Formula; Space group; Functional; Result
LaPdPtSi2; P4/nmm; r2SCAN; electronic density of states N(E_F) with SO coupling 0.47 per eV per atom
monoclinic Ag1 Bi1; P2_1/m; r²SCAN+rVV10; electronic density of states N(E_F) with SO coupling 0.48 per eV per atom
monoclinic Au2 Bi8 Rh1; C2/m; r²SCAN+rVV10; electronic density of states N(E_F) with SO coupling 0.58 per eV per atom
orthorhombic In2 La2 Sn1; Cmcm; r2SCAN; electronic density of states N(E_F) with SO coupling 0.50 per eV per atom
tetragonal Ag1 Au4 Ga3 La2; P-4m2; r2SCAN; electronic density of states N(E_F) with SO coupling 0.50 per eV per atom
CdSnGeAsP; P1; r2SCAN; electronic density of states N(E_F) with SO coupling 0.04 per eV per atom
ThCF; C2/m; r2SCAN; electronic density of states N(E_F) with SO coupling 0.21 per eV per atom
rhombohedral In2 Ir1 La6 Rh1; R-3; r2SCAN; electronic density of states N(E_F) with SO coupling 0.78 per eV per atom
B2 MgTl; Pm-3m; r2SCAN; electronic density of states N(E_F) with SO coupling 0.31 per eV per atom
trigonal Cl1 O2 Pu2; P-3m1; r2SCAN; electronic density of states N(E_F) with SO coupling 0.90 per eV per atom
cubic Au1 Gd1; Pm-3m; r2SCAN; electronic density of states N(E_F) with SO coupling 0.51 per eV per atom
Sc2Ti3TaN6; C2/m; r2SCAN; "electronic density of states N(E_F) with SO coupling 0.31 per eV per atom; cohesive energy E_c including the spin-orbit interaction 6.75 eV per atom"
Sr3Rh2PaO9; C2/m; r2SCAN; electronic density of states N(E_F) with SO coupling 0.23 per eV per atom
Sr6Bi2PSe; P21/c; r²SCAN+rVV10; electronic density of states N(E_F) with SO coupling 0.28 per eV per atom
monoclinic Hf4 Ir1 Rh5; C2/m; r2SCAN; "electronic density of states N(E_F) with SO coupling 0.36 per eV per atom; cohesive energy E_c including the spin-orbit interaction 6.63 eV per atom"
PtCuAu2; R3m; r2SCAN; electronic density of states N(E_F) with SO coupling 0.37 per eV per atom
trigonal Mo1 S2 Se2 Te2 W2; P3m1; r²SCAN+rVV10; electronic density of states N(E_F) with SO coupling 0.04 per eV per atom
La4PtAg3; P4/mmm; r2SCAN; electronic density of states N(E_F) with SO coupling 0.84 per eV per atom
tetragonal Bi1 In3; I4/mmm; r²SCAN+rVV10; electronic density of states N(E_F) with SO coupling 0.41 per eV per atom
orthorhombic Ir3 Nb4 Rh1; Pmmm; r2SCAN; "electronic density of states N(E_F) with SO coupling 0.76 per eV per atom; cohesive energy E_c including the spin-orbit interaction 6.78 eV per atom"
orthorhombic Cu3 Hf3 Ti2; Immm; r2SCAN; "electronic density of states N(E_F) with SO coupling 0.95 per eV per atom; cohesive energy E_c including the spin-orbit interaction 4.94 eV per atom"
trigonal Ba2 Bi6 Rh1; P-3m1; r²SCAN+rVV10; electronic density of states N(E_F) with SO coupling 0.44 per eV per atom
tetragonal Dy5 Ir4 Si10; P4/mbm; r2SCAN; electronic density of states N(E_F) with SO coupling 0.37 per eV per atom
orthorhombic Au5 Ba2 Ge1; Imm2; r2SCAN; electronic density of states N(E_F) with SO coupling 0.33 per eV per atom
tetragonal Co1 Ir5 Rh4; P4/mmm; r2SCAN; "electronic density of states N(E_F) with SO coupling 1.09 per eV per atom; cohesive energy E_c including the spin-orbit interaction 5.77 eV per atom"
orthorhombic Ca2 Ni1 Pt1 Zn1; Imm2; r2SCAN; "electronic density of states N(E_F) with SO coupling 0.47 per eV per atom; cohesive energy E_c including the spin-orbit interaction 3.65 eV per atom"
triclinic Fe2 Ir2 Rh5; P-1; r2SCAN; "electronic density of states N(E_F) with SO coupling 1.05 per eV per atom; cohesive energy E_c including the spin-orbit interaction 5.42 eV per atom"
ScWMo2; Imm2; r2SCAN; electronic density of states N(E_F) with SO coupling 0.77 per eV per atom
ScRh2PtB; P4/mmm; r2SCAN; "electronic density of states N(E_F) with SO coupling 0.03 per eV per atom; cohesive energy E_c including the spin-orbit interaction 6.01 eV per atom"
cubic Ru2 Sb1 Sc1; Fm-3m; r2SCAN; electronic density of states N(E_F) with SO coupling 0.04 per eV per atom
monoclinic Pd6 Pt3 Sn1; P2_1/m; r2SCAN; electronic density of states N(E_F) with SO coupling 1.09 per eV per atom
Li4Au2PbGe; P-4m2; r2SCAN; electronic density of states N(E_F) with SO coupling 0.24 per eV per atom